DFT results

ZnMnIn2F6 in Fm-3m was studied in r²SCAN+U, where its distance between the nearest zinc and fluorine atoms equals 2.05 Å, its distance between the nearest manganese and fluorine atoms equals 2.13 Å and its distance between the nearest indium and fluorine atoms equals 2.95 Å.